Computed values

compound; symmetry; method; remark; result
B4CoFe2Ni; No. 6; PET-OMat-S (machine-learned potential); -; cell volume (8 atoms) 63.10 Å³
rubidium lead fluoride; No. 62; r2SCAN; -; cell volume (Z = 4) 405.4 Å³
Mn3Pb; Fm-3m; PBEsol; not the ground state; cell volume (16 atoms) 230.6 Å³
zirconium disilicide; No. 11; HSE06; -; "cell volume (Z = 2) 99.24 Å³; volume per atom 16.54 Å³"
Cu2TeSe3; Cc; r2SCAN; -; cell volume (24 atoms) 559.7 Å³
Au2Ge2La; No. 139; vdW-DF2; -; "cell volume 242.6 Å³; number of formula units Z 2; volume per atom 24.26 Å³"
CuIrS4Si; No. 74; r2SCAN; -; cell volume (28 atoms) 465.4 Å³
willemite-II silicon nitride; -; PET-OMAD-S (machine-learned potential); -; "cell volume 269.4 Å³; number of atoms in the cell 28; volume per atom 9.621 Å³"
N2TaW; No. 174; r²SCAN+SOC; -; cell volume (12 atoms) 133.9 Å³
HgCl; I4/mmm; LDA; -; "cell volume 200.4 Å³; number of atoms in the cell 8"
BiInSn; No. 109; r²SCAN+rVV10; -; cell volume (Z = 4) 343.2 Å³
Al4As3P; No. 215; LAK; -; "cell volume 182.4 Å³; number of formula units Z 1"
CLi6Te; No. 187; PET-OMat-S (machine-learned potential); -; cell volume (8 atoms) 123.9 Å³
Mg2SSe; I-42d; LDA; -; "cell volume 385.7 Å³; number of formula units Z 4; volume per atom 24.11 Å³"
alpha-tellurium monoiodide; -; r²SCAN+rVV10; -; "cell volume 624.3 Å³; number of formula units Z 8; volume per atom 39.02 Å³"
PtCuBe2; Fm-3m; LDA; -; "cell volume (16 atoms) 162.7 Å³; volume per atom 10.17 Å³"
Ce4Li2N4S3; No. 139; r²SCAN+rVV10; -; cell volume (Z = 2) 437.8 Å³
BeSi2B2; P63mc; r2SCAN; -; "cell volume 106.5 Å³; number of formula units Z 2"
CdPd3; No. 194; HSE03; -; "cell volume 128.5 Å³; number of atoms in the cell 8; volume per atom 16.07 Å³"
Mn2PF; R-3m; PBEsol; not the ground state; "cell volume (hexagonal axes) 159.6 Å³; number of formula units Z 3; volume per atom 13.30 Å³"
lithium tetracyanoborate; No. 215; AM05; -; cell volume (Z = 1) 170.4 Å³
CNb2Si; No. 166; PBEsol; -; "cell volume (hexagonal axes, 12 atoms) 167.0 Å³; volume per atom 13.92 Å³"
CaCd2O4Sn; No. 25; HSE06; -; "cell volume 145.3 Å³; number of atoms in the cell 8; volume per atom 18.16 Å³"
O5SrV2; No. 59; r2SCAN; -; "cell volume 212.6 Å³; number of formula units Z 2"
Hg2GaAl; C2/m; LDA; -; "cell volume 150.8 Å³; number of formula units Z 2; volume per atom 18.85 Å³"
CaInMgZn2; No. 22; PBEsol; -; "cell volume 431.5 Å³; number of formula units Z 4"
B4LuRu; No. 55; r2SCAN; -; "cell volume 235.0 Å³; number of formula units Z 4; volume per atom 9.790 Å³"
Bi2OS2; No. 12; r²SCAN+rVV10; -; "cell volume (Z = 4) 465.4 Å³; volume per atom 23.27 Å³"
Cd4Hg3Se3Te4; No. 160; r2SCAN; -; "cell volume (hexagonal axes) 1370 Å³; number of formula units Z 3"
Cd2SeTe; No. 166; PET-MAD-S 1.6 (machine-learned potential); -; "cell volume (hexagonal axes) 306.4 Å³; number of formula units Z 3; volume per atom 25.53 Å³"
O6Si2Sn; No. 21; SevenNet-0 (machine-learned potential); -; "cell volume (Z = 2) 297.9 Å³; volume per atom 16.55 Å³"
Ba4O3Se; No. 221; PBEsol; -; "cell volume 203.4 Å³; number of formula units Z 1; volume per atom 25.42 Å³"